Simulation summary

We ran PBE on Al substituting for Ga in PtInGa (F-43m) (1 in 8) and found that its substitution energy E_sub is -0.36 eV.